DFT results

r²SCAN+rVV10 predicts that CsNiCl3-type caesium cadmium bromide has a largest Pockels coefficient of 0.00 pm/V, a largest n3r of 0.00 pm/V and a largest n3r over the permittivity along the field of 0.00 pm/V.
r²SCAN with HSE06 band edges gives the IrSi/InGaP2(110) contact (remark: this method failed a lab check: a barrier's change between two contacts on one III–V crystal; this method failed a lab check: a barrier's change between two nitrides or other such compounds on Si or Ge) an electron barrier of 0.84 eV and a hole barrier of 0.89 eV.
r²SCAN+D3(BJ) gives a 2D sheet of Sb4S3Se3 (Pmc21, No. 26) (2-layer-thick film) a cleavage energy of 0.50 J/m2.
r2SCAN meta-GGA predicts that CsYS2 (R-3m) has a static dielectric constant of 11.6.
r2SCAN meta-GGA gives Al3Si (Pm-3m) a mean Bader charge (Al) of 0.56 e and a mean Bader charge (Si) of -1.68 e.
r2SCAN meta-GGA gives La8RuIrPt2 (P2/m, No. 10) a plasma frequency of 2.50 eV, a rms Fermi velocity of 3.19 ×10⁵ m/s, a resistivity times mean free path of 26.7 ×10⁻¹⁶ Ω m², a lowest plasma frequency of 2.09 eV, a highest plasma frequency of 3.08 eV and a resistivity times mean free path along best axis of 17.8 ×10⁻¹⁶ Ω m².
r2SCAN meta-GGA predicts that LaRuPF (P4/nmm) has a permittivity at 633 nm (ε1) of 12 and a permittivity at 633 nm (ε2) of 14.
HSE06 + spin-orbit coupling gives holes in chalcopyrite BeSnAs2 a highest power factor over relaxation time (300 K) of 6.8 ×10¹⁰ W/(m K² s), a highest power factor over relaxation time (600 K) of 26 ×10¹⁰ W/(m K² s) and a highest power factor over relaxation time (900 K) of 52 ×10¹⁰ W/(m K² s).
r²SCAN+rVV10 predicts that MnSb2Se4 (C2/m) has an exfoliation energy of 24.3 meV/Å².
r²SCAN+rVV10 gives Ba2As2S5 (Pca21, No. 29) a formation energy of -1.31 eV/atom.
r2SCAN meta-GGA predicts that MgPdAgAu (F-43m) has an absorption of a small sphere in water (400 to 700 nm) of 32 μm²/μm³ and an absorption of a small sphere in water (700 to 1350 nm) of 1.5 μm²/μm³.
r²SCAN+rVV10 gives Fm-3m LiF(100) on Pm-3m CsHgF3(100) a work of separation of 0.405 J/m², a shortest distance across of 2.07 Å and an interface dipole of 0.287 eV.